## CsAgZnS2 (Cmme)
r2SCAN+rVV10 results
free path beyond which half of the heat is carried at 300 K by the Boltzmann equation in r2SCAN: 6.6 nm
mean lattice thermal conductivity with one isotope of each element at 300 K by the Boltzmann equation in r2SCAN: 1.34 W/(m K)
share of the heat-carrying phonons' scattering that is by four-phonon collisions at 300 K by the Boltzmann equation in r2SCAN: 19 %
lattice thermal conductivity in its best direction at 300 K by the Boltzmann equation in r2SCAN: 1.99 W/(m K)